Computed values

orthorhombic Ca₄CuPd₃ [Pmm2] | revTPSS | unit-cell volume (8 atoms) 184.1 Å³
cubic ordered Zr₀.₅Ti₀.₅Co₂ [F-43m] | r2SCAN | unit-cell volume 317.8 Å³ | number of atoms in the cell 24
cubic Au₃Sb₄Sm₃ [I-43d] | r2SCAN+rVV10 | unit-cell volume 987.6 Å³ | number of atoms in the cell 40
tetragonal Hg₂SeTe₂Zn [I-4m2] | LDA | unit-cell volume (12 atoms) 356.9 Å³
Pd [Fm-3m] | revPBE | unit-cell volume 62.22 Å³ | number of atoms in the cell 4 | volume per atom 15.56 Å³
cubic ytterbium hexaboride [Pm-3m] | PBE | unit-cell volume (Z = 1) 70.14 Å³
rhombohedral Al₂C₂Mg₂S [R-3m] | HSE06+D3 | unit-cell volume (hexagonal axes) 260.4 Å³ | number of formula units Z 3
PtTaF6 [C2/m] | r2SCAN+rVV10 | unit-cell volume (Z = 2) 230.1 Å³ | volume per atom 14.38 Å³
Li2CaPbO4 [I-42m] | PBEsol | unit-cell volume (16 atoms) 195.8 Å³ | volume per atom 12.24 Å³
cubic ordered Sn₀.₇₅Ge₀.₂₅Te [Pm-3m] | SevenNet-0 (machine-learned potential) | unit-cell volume (8 atoms) 252.0 Å³ | volume per atom 31.50 Å³
monoclinic Li₂₄O₂₉Zr₆ [Cm] | r2SCAN+rVV10 | unit-cell volume 1109 Å³ | number of formula units Z 2
orthorhombic Ag₅Se₄Sr [Immm] | PBEsol | unit-cell volume 460.6 Å³ | number of atoms in the cell 20 | volume per atom 23.03 Å³
rhombohedral As₂KSbZn₄ [R-3m] | PBE | unit-cell volume (hexagonal axes, 24 atoms) 581.0 Å³
cubic rubidium hexaiodoplatinate(IV) [Fm-3m] | SevenNet-l3i5 (machine-learned potential) | unit-cell volume (Z = 4) 1536 Å³
cubic Au₃Lu₃Sb₄ [I-43d] | r2SCAN | unit-cell volume (40 atoms) 939.2 Å³
rhombohedral chromium diboride [R-3m] | r2SCAN | unit-cell volume (hexagonal axes) 139.8 Å³ | number of formula units Z 6
cubic BCd₂Pt₆ [Fm-3m] | r2SCAN | unit-cell volume 550.1 Å³ | number of atoms in the cell 36 | volume per atom 15.28 Å³
monoclinic C₁₀GeSi₈Sn [Pm] | PBEsol | unit-cell volume 221.4 Å³ | number of atoms in the cell 20
orthorhombic dipotassium peroxide [Cmce] | PBEsol | unit-cell volume (Z = 4) 295.5 Å³
orthorhombic Sb₂Sr₂Zn [Cmc2₁] | PET-MAD-S 1.6 (machine-learned potential) | unit-cell volume 642.1 Å³ | number of formula units Z 4 | volume per atom 32.10 Å³
rhombohedral Au₃GeSr₂ [R-3m] | PET-OMat-S (machine-learned potential) | unit-cell volume (hexagonal axes, 18 atoms) 423.0 Å³ | volume per atom 23.50 Å³
hexagonal LuZr₈ [P6/mmm] | MACE-MPA-0 (machine-learned potential) | unit-cell volume 212.1 Å³ | number of formula units Z 1
PbCdSe2 [P-6m2] | r2SCAN+rVV10 | unit-cell volume (8 atoms) 276.2 Å³
monoclinic AuSn [P2₁/m] | PBEsol | unit-cell volume (4 atoms) 85.79 Å³ | volume per atom 21.45 Å³